Calculated properties

Ca2RuO4 [No. 61], neutral vacant Ca site, Ca-rich conditions
functional: r2SCAN
unrelaxed defect formation energy: 7.23 eV

Pd2HfTaSe6 [No. 8]
functional: r2SCAN+rVV10
mass density: 7.64 g/cm³
E_hull (compound itself excluded from the hull): 69 meV/atom
cohesion energy: 4.87 eV/atom
electronic density of states at the Fermi level N(EF): 0.21 per eV per atom

Ca2Pt4Al3Si [No. 115]
functional: r2SCAN
remark: metallic, and in good metals electrons carry most of the heat
Pugh's ductility index (B/G): 3.66
longitudinal sound velocity: 4.37 km/s
transverse sound velocity: 1.95 km/s
vm: 2.20 km/s
θD: 249 K
minimal lattice thermal conductivity (k_min): 0.67 W/mK

Ba4RhSbO8 [No. 65], vacant Ba site, Wyckoff 4j, (x, y, z) = (0, 0.14, 0.5), defect E_f minimized over growth conditions
functional: r2SCAN with HSE06 band edges
remark: further charges may be stable
formation energy (charge -1, Fermi level at VBM): 2.91 eV
formation energy (charge -2, Fermi level at VBM): 4.23 eV

FeIn2SbO7 [No. 74]
functional: r2SCAN+U
largest local spin moment inside an integration sphere: 4.02 μB
mean spin splitting ⟨ΔEs⟩ of the filled bands (topmost 1 eV): 0.031 eV
average spin splitting in the lowest 1 eV of unoccupied states: 0.034 eV
energy change from the most favourable altermagnetic order to the most favourable competing order: 3.0 meV per magnetic atom

Ti2IrB2 [No. 127]
functional: r2SCAN
reflectance dip wavelength: 490 nm
reflectivity at the dip wavelength: 44 %

α-Li3BO3, Si replacing B
functional: r2SCAN with HSE06 band edges
transition level ε(1+/1-) measured from the VBM: 4.88 eV
transition level ε(1+/1-) measured down from the CBM: 2.38 eV

CsAuMnTe2 [No. 67], ↑↑ spin arrangement
functional: PBEsol
lattice constant a: 6.570 angstrom
b lattice parameter: 14.89 angstrom
cell parameter along the c axis: 6.766 angstrom
mass density: 6.424 g/cm³
mean nearest-neighbour (NN) spacing: 2.874 angstrom

CaZn2Sb2 [P-3m1], electrons
functional: r2SCAN with spin–orbit coupling
remark: The undoped crystal's own electrons and holes change the coefficient by 10 μV/K or more up to 10¹⁹ per cm³ at 300 K, up to 10¹⁹ at 600 K and up to 10²⁰ at 900 K, and the second set's often at heavier doping and lower temperature too. Those values hang on the overlap, and on giving electrons and holes the same relaxation time. r2SCAN can close a real gap. HSE06 gives these bands a gap of 0.27 eV
S at carrier concentration 1e+18 cm⁻³ and T = 300 K: -91 uV/K
S at carrier concentration 1e+19 cm⁻³ and T = 300 K: -136 uV/K
S at carrier concentration 1e+20 cm⁻³ and T = 300 K: -81 uV/K
S at carrier concentration 1e+21 cm⁻³ and T = 300 K: -28 uV/K

Mg4SnSe6 [No. 9], N replacing Se, 4a site at (0.34, 0.22, 0.54)
functional: r2SCAN+rVV10 with HSE06 band edges
transition level ε(1+/0) measured from the VBM: 0.74 eV
transition level ε(1+/0) measured down from the CBM: 1.94 eV
transition level ε(0/1-) measured from the VBM: 0.87 eV
transition level ε(0/1-) measured down from the CBM: 1.81 eV

SrY3(BO3)4 [No. 155]
functional: HSE06
calculated band gap in one spin channel: 6.72 eV

RbSH [No. 11]
functional: r2SCAN and r2SCAN+rVV10
optical permittivity ε_opt: 2.70
ionic dielectric constant ε_ion: 2.82
index of refraction (n): 1.64
birefringence magnitude: 0.069
sub-bandgap reflectance: 0.059
electronic polarizability αe: 6.64 Å³ per formula unit

Ag2O3(110) (Fdd2)/Ge(111) (Fd-3m)
functional: r2SCAN+rVV10
interfacial work of separation: 4.04 J/m2
shortest film–substrate distance: 1.73 angstrom
interfacial dipole energy: 1.80 eV

Sn5TeSe4 [I4]
functional: r2SCAN+rVV10
mean atomic volume: 28.2 Å^3/atom

V2AlC [No. 166]
functional: r2SCAN
reflectance dip wavelength: 600 nm
reflectivity at the dip wavelength: 47 %

ScPd8Sb2 [No. 71]
functional: r2SCAN
average Bader volume of Sc: 9.9 Å^3
average Bader volume of Pd: 17.5 Å^3
average Bader volume of Sb: 17.7 Å^3

K2Ti(BO3)2 [R-3m]
functional: r2SCAN
me*: 1.70 m_0

Sc3Zr3FeBi2 [No. 189]
functional: r2SCAN
saturation magnetisation μ_0M_s: 0.066 T
spin polarization at EF: 36 %

3R-CuRhO2, temperature: 300
functional: HSE06
lattice thermal conductivity along the most conductive direction at 300 K from the Boltzmann transport equation with HSE06: 114.13 W/mK
orientation-averaged phonon thermal conductivity at 300 K excluding phonon-isotope scattering (BTE with the HSE06 hybrid functional): 113.51 W/mK
τ_4ph⁻¹/τ_tot⁻¹ for heat-carrying phonons at T = 300 K (HSE06, Boltzmann equation): 14.1 %
phonon MFP at 50% of cumulative κL at 300 K from the HSE06 Boltzmann transport equation: 143.7 nm
lattice contribution to the a-axis thermal conductivity at 300 K (HSE06 + BTE): 114.13 W/mK
HSE06 phonon thermal conductivity in the b direction at 300 K from Boltzmann transport theory: 114.13 W/mK

CsK2PdF5(100) surface [No. 127]
functional: r2SCAN+rVV10
remark: about 1.0 eV more on a face of like energy
E_vac − E_CBM (semilocal DFT): 2.84 eV
surface ionisation energy I at the semilocal level: 5.62 eV

Zr2Ni3Sn2 [No. 160]
functional: HISS
calculated energy gap: 0.00 eV

AgBiSCl2 [No. 63], holes
functional: r2SCAN with spin–orbit coupling
remark: The undoped crystal's own electrons and holes change the coefficient by 10 μV/K or more up to 10¹⁹ per cm³ at 900 K, and the second set's often at heavier doping and lower temperature too. Those values hang on the gap, and on giving electrons and holes the same relaxation time. r2SCAN usually makes a gap too narrow. HSE06 gives these bands a gap of 1.55 eV
S at carrier concentration 1e+18 cm⁻³ and T = 300 K: 562 uV/K
S at carrier concentration 1e+19 cm⁻³ and T = 300 K: 368 uV/K
S at carrier concentration 1e+20 cm⁻³ and T = 300 K: 201 uV/K
S at carrier concentration 1e+21 cm⁻³ and T = 300 K: 91 uV/K

BaSc2Se4 [No. 63]
functional: HSE06
calculated minimum direct band gap: 1.74 eV
calculated Eg^SOC: 1.22 eV
calculated SOC-corrected minimum direct gap: 1.70 eV

TiNi2Zn [No. 225]
functional: r2SCAN
ħω_p: 4.67 eV
Fermi velocity vF (rms): 3.94 ×10⁵ m/s
figure of merit ρ0λ: 9.08 ×10⁻¹⁶ Ω m²